First-principles data

Mo5Sn in Cmmm
functional: r2SCAN+D3(BJ)
cell volume (12 atoms): 193.1 Å³
volume per atom: 16.09 Å³

B2 CoFe in No. 221
functional: r2SCAN
cell volume: 22.90 Å³
number of formula units Z: 1

Al4SnO7 in No. 31
functional: r2SCAN
cell volume: 325.0 Å³
number of atoms in the cell: 24

Cd2Hg2S3Se in P3m1
functional: PBEsol
cell volume: 208.3 Å³
number of atoms in the cell: 8

Ba2SrIn2P4 in No. 12
functional: PET-MAD-S 1.6 (machine-learned potential)
cell volume (Z = 2): 508.2 Å³

HfZrCu2Sn8Sb4 in No. 139
functional: r2SCAN
cell volume: 790.1 Å³
number of formula units Z: 2

ZrNb2C2 in Immm
functional: HSE06
cell volume (10 atoms): 139.4 Å³
volume per atom: 13.94 Å³

CaIn2Sb in No. 123
functional: HSE06
cell volume: 109.2 Å³
number of atoms in the cell: 4

ScSnN in No. 187
functional: r2SCAN-L
cell volume (6 atoms): 104.9 Å³

In2GaAlSb4 in No. 25
functional: PBEsol
cell volume: 253.3 Å³
number of formula units Z: 1

BaSrAuCl2F3 in Cmme
functional: r2SCAN
cell volume: 697.6 Å³
number of atoms in the cell: 32

Ba2AgB2Se6 in C2/m
functional: MACE-MPA-0 (machine-learned potential)
cell volume: 610.2 Å³
number of formula units Z: 2
volume per atom: 27.74 Å³

ZrSn3S6Se2 in C2/m
functional: r2SCAN
cell volume (24 atoms): 591.8 Å³

scandium monotelluride in No. 194
functional: r2SCAN+rVV10
cell volume: 201.2 Å³
number of formula units Z: 4

La2Lu6Ga in No. 139
functional: r2SCAN
cell volume (18 atoms): 526.0 Å³

NbTaZr2Si4 in No. 47
functional: PBEsol
cell volume: 131.9 Å³
number of formula units Z: 1